Crystal, Symmetry, Theory, Result, observed
Y₂FeSn₆, Cmmm, r²SCAN, plasma frequency 3.53 eV; rms Fermi velocity 5.48 ×10⁵ m/s; resistivity times mean free path 23.9 ×10⁻¹⁶ Ω m²; lowest plasma frequency 2.27 eV; highest plasma frequency 4.27 eV; resistivity times mean free path along best axis 17.4 ×10⁻¹⁶ Ω m², -
NiRhCu₁₄, Amm2, r²SCAN, plasma frequency 4.85 eV; rms Fermi velocity 4.86 ×10⁵ m/s; resistivity times mean free path 11.1 ×10⁻¹⁶ Ω m²; lowest plasma frequency 4.79 eV; highest plasma frequency 4.88 eV; resistivity times mean free path along best axis 10.3 ×10⁻¹⁶ Ω m², -
Y₂MgSn, P4/mmm, r²SCAN, plasma frequency 3.47 eV; rms Fermi velocity 4.63 ×10⁵ m/s; resistivity times mean free path 21.3 ×10⁻¹⁶ Ω m²; lowest plasma frequency 2.98 eV; highest plasma frequency 3.69 eV; resistivity times mean free path along best axis 19.0 ×10⁻¹⁶ Ω m², -
Ti₂NbC, R-3m, r²SCAN, plasma frequency 4.29 eV; rms Fermi velocity 3.11 ×10⁵ m/s; resistivity times mean free path 9.31 ×10⁻¹⁶ Ω m²; lowest plasma frequency 4.06 eV; highest plasma frequency 4.72 eV; resistivity times mean free path along best axis 7.28 ×10⁻¹⁶ Ω m², -
La₂YSn, P4/mmm, r²SCAN, plasma frequency 3.52 eV; rms Fermi velocity 3.87 ×10⁵ m/s; resistivity times mean free path 16.0 ×10⁻¹⁶ Ω m²; lowest plasma frequency 3.44 eV; highest plasma frequency 3.69 eV; resistivity times mean free path along best axis 14.6 ×10⁻¹⁶ Ω m², -
NaCl-type ZnSe, -, r²SCAN, plasma frequency 2.40 eV; rms Fermi velocity 3.98 ×10⁵ m/s; resistivity times mean free path 43.2 ×10⁻¹⁶ Ω m², -
Cr6GaAl, Pm-3, r²SCAN, plasma frequency 1.90 eV; rms Fermi velocity 2.31 ×10⁵ m/s; resistivity times mean free path 32.8 ×10⁻¹⁶ Ω m², -
Au₆Zn₈Ge, R-3, r²SCAN, plasma frequency 5.01 eV; rms Fermi velocity 8.19 ×10⁵ m/s; resistivity times mean free path 17.4 ×10⁻¹⁶ Ω m²; lowest plasma frequency 4.18 eV; highest plasma frequency 5.37 eV; resistivity times mean free path along best axis 15.8 ×10⁻¹⁶ Ω m², -
MnFeRuGa, Cm, r²SCAN, plasma frequency 2.12 eV; rms Fermi velocity 2.40 ×10⁵ m/s; resistivity times mean free path 28.1 ×10⁻¹⁶ Ω m²; lowest plasma frequency 1.18 eV; highest plasma frequency 3.14 eV; resistivity times mean free path along best axis 13.3 ×10⁻¹⁶ Ω m², -
Sc3Rh2In3, P-62m, r²SCAN, plasma frequency 4.31 eV; rms Fermi velocity 5.10 ×10⁵ m/s; resistivity times mean free path 14.4 ×10⁻¹⁶ Ω m²; lowest plasma frequency 3.67 eV; highest plasma frequency 5.36 eV; resistivity times mean free path along best axis 10.6 ×10⁻¹⁶ Ω m², -
Sr₃Mg₂In₇, R-3m, r²SCAN, plasma frequency 4.91 eV; rms Fermi velocity 7.79 ×10⁵ m/s; resistivity times mean free path 17.2 ×10⁻¹⁶ Ω m²; lowest plasma frequency 3.97 eV; highest plasma frequency 5.32 eV; resistivity times mean free path along best axis 15.0 ×10⁻¹⁶ Ω m², -
Sc₃Zr₃RuBi₂, P-62m, r²SCAN, plasma frequency 2.43 eV; rms Fermi velocity 2.18 ×10⁵ m/s; resistivity times mean free path 20.2 ×10⁻¹⁶ Ω m²; lowest plasma frequency 1.79 eV; highest plasma frequency 3.37 eV; resistivity times mean free path along best axis 11.6 ×10⁻¹⁶ Ω m², -
HfCo3Si2, P6/mmm, r²SCAN, plasma frequency 4.91 eV; rms Fermi velocity 5.27 ×10⁵ m/s; resistivity times mean free path 11.2 ×10⁻¹⁶ Ω m²; lowest plasma frequency 2.89 eV; highest plasma frequency 7.45 eV; resistivity times mean free path along best axis 5.16 ×10⁻¹⁶ Ω m², -
TiN, -, r²SCAN, plasma frequency 7.86 eV; rms Fermi velocity 7.40 ×10⁵ m/s; resistivity times mean free path 5.99 ×10⁻¹⁶ Ω m², plasma energy 7 eV
Mg₂Zn₃Ga₃, Pmmm, r²SCAN, plasma frequency 9.45 eV; rms Fermi velocity 13.7 ×10⁵ m/s; resistivity times mean free path 7.88 ×10⁻¹⁶ Ω m²; lowest plasma frequency 9.35 eV; highest plasma frequency 9.58 eV; resistivity times mean free path along best axis 7.70 ×10⁻¹⁶ Ω m², -
Mn3Fe, Cmcm, r²SCAN, plasma frequency 3.01 eV; rms Fermi velocity 2.74 ×10⁵ m/s; resistivity times mean free path 17.1 ×10⁻¹⁶ Ω m²; lowest plasma frequency 2.43 eV; highest plasma frequency 3.84 eV; resistivity times mean free path along best axis 11.1 ×10⁻¹⁶ Ω m², -